Simulation summary

r2SCAN+rVV10 gives BiSc4Te3 (space group P-6m2) a magnetic moment of 0.00 μB/formula unit.

r2SCAN+rVV10 gives MgIn2S4 (magnesium indium sulfide) (space group P4122, No. 91) a total magnetic moment per formula unit of 0.00 μB.